Q: What does DFT-r2SCAN give for Ga8SbP7 (F-43m)?
A: The total magnetic moment is 0.00 μB per formula unit.

Q: What does DFT-r2SCAN give for MgCu4As2 (P4_2/mnm)?
A: The net magnetic moment is 0.00 μB/formula unit.

Q: What does DFT-PBE give for TiAg3 (I4/mmm)?
A: The total spin moment per formula unit is 0.00 μB.

Q: What does DFT-r2SCAN give for La4YCu (Cmcm)?
A: The net moment is 0.00 μB/formula unit.

Task: estimate the DFT-r2SCAN result for CrGa4 (Im-3m).
Answer: magnetic moment per formula unit 0.00 μB

Q: What does DFT-PBEsol give for Rh4Pt6Ni2CuAu3 (P1) (remark: doubtful; another spin order may be lower)?
A: The total spin moment per formula unit is 2.68 μB.

Task: estimate the HSEsol result for BaEuTi2O5 (I4mm) (remark: another spin order may be lower).
Answer: net moment 7.21 μB/formula unit

Q: What does DFT-r2SCAN give for Be6B2S (Immm)?
A: The magnetic moment per formula unit is 0.00 μB.

Q: What does DFT-r2SCAN give for LaSiP3 (P2_1/c)?
A: The magnetic moment is 0.00 μB per formula unit.

Task: estimate the DFT-r2SCAN result for rhombohedral Sb2Te3 (R-3m).
Answer: magnetic moment per formula unit 0.00 μB

Task: estimate the r2SCAN+rVV10 result for K2AgBi (Cmcm).
Answer: magnetic moment 0.00 μB/formula unit

Q: What does r2SCAN+U give for Mg2Cr3O8 (P63mc)?
A: The total spin moment is 6.00 μB per formula unit.

Task: estimate the HSEsol result for Cu8In4Al4Te15I (P1).
Answer: total magnetic moment 0.00 μB per formula unit

Q: What does BEEF-vdW give for B2 CoFe (Pm-3m)?
A: The total spin moment is 4.53 μB per formula unit.

Q: What does WC give for ScTi2CrO6 (R3) (remark: doubtful; another spin order may be lower)?
A: The total magnetic moment is 1.05 μB/formula unit.

Q: What does DFT-PBE give for DyLaRu6C4 (P6/mmm) (remark: another spin order may be lower)?
A: The magnetic moment is 4.95 μB/formula unit.

Task: estimate the r2SCAN+U result for NiC2O4 (P2_1/c).
Answer: magnetic moment 0.00 μB per formula unit

Q: What does DFT-r2SCAN give for Na4AlSi7ON11 (P1)?
A: The total spin moment per formula unit is 0.00 μB.

Task: estimate the r2SCAN+rVV10 result for CH6Br3MnP (P1).
Answer: total spin moment 0.00 μB/formula unit

Task: estimate the DFT-HSE06 result for AgTaWO6 (Pna2_1).
Answer: total magnetic moment per formula unit 0.00 μB

Task: estimate the r2SCAN+D4 result for rock salt GeSe (Fm-3m).
Answer: net magnetic moment 0.00 μB per formula unit

Task: estimate the r2SCAN+rVV10 result for Ag3Te2S (Cmcm).
Answer: total magnetic moment 0.00 μB per formula unit

Task: estimate the DFT-r2SCAN result for MnCd2 (P4/mmm) (remark: not the ground state).
Answer: net magnetic moment 3.75 μB per formula unit

Q: What does DFT-r2SCAN give for Mg2Au3TaO6 (C2/m)?
A: The total spin moment per formula unit is 0.00 μB.